Calculated properties

cubic BP (111)B on orthorhombic BaPdS₂ (110)
functional: r2SCAN+rVV10
interface dipole barrier: 2.04 eV